Calculated properties

Task: estimate the r2SCAN meta-GGA result for Nb2Ti2LaNa3O12 in No. 5.
Answer: mean Bader basin volume V_Bader of Na 8.4 Å³, mean Bader basin volume V_Bader of La 17.0 Å³, mean Bader basin volume V_Bader of Ti 6.9 Å³, mean Bader basin volume V_Bader of Nb 8.9 Å³ and mean Bader basin volume V_Bader of O 13.6 Å³

Q: What does r²SCAN+rVV10 give for Ag2RhBr6 in P-31m?
A: The mean Bader basin volume V_Bader of Ag is 18.9 Å³, the mean Bader basin volume V_Bader of Rh is 14.4 Å³ and the mean Bader basin volume V_Bader of Br is 30.9 Å³.

Q: What does r²SCAN+rVV10 give for Ta3SeBr4Cl3 in P3m1?
A: The mean Bader basin volume V_Bader of Ta is 13.8 Å³, the mean Bader basin volume V_Bader of Se is 27.5 Å³, the mean Bader basin volume V_Bader of Br is 30.5 Å³ and the mean Bader basin volume V_Bader of Cl is 26.1 Å³.

Task: estimate the r2SCAN meta-GGA result for Y2TaB6 in P6/mmm.
Answer: mean Bader basin volume V_Bader of Y 12.4 Å³, mean Bader basin volume V_Bader of Ta 13.7 Å³ and mean Bader basin volume V_Bader of B 9.9 Å³

Q: What does r2SCAN meta-GGA give for Rh4Y3Ge4 in No. 71?
A: The mean Bader basin volume V_Bader of Y is 14.6 Å³, the mean Bader basin volume V_Bader of Rh is 19.6 Å³ and the mean Bader basin volume V_Bader of Ge is 18.8 Å³.

Q: What does r2SCAN meta-GGA give for Co7Ti4Ge6 in No. 229?
A: The mean Bader basin volume V_Bader of Ti is 9.8 Å³, the mean Bader basin volume V_Bader of Co is 12.5 Å³ and the mean Bader basin volume V_Bader of Ge is 15.6 Å³.

Task: estimate the r2SCAN meta-GGA result for AuK4O4 in No. 87.
Answer: mean Bader basin volume V_Bader of K 19.6 Å³, mean Bader basin volume V_Bader of Au 22.1 Å³ and mean Bader basin volume V_Bader of O 16.2 Å³

Task: estimate the r²SCAN+rVV10 result for BiAu2BaP in No. 11.
Answer: mean Bader basin volume V_Bader of Ba 26.3 Å³, mean Bader basin volume V_Bader of Au 25.5 Å³, mean Bader basin volume V_Bader of Bi 31.6 Å³ and mean Bader basin volume V_Bader of P 20.6 Å³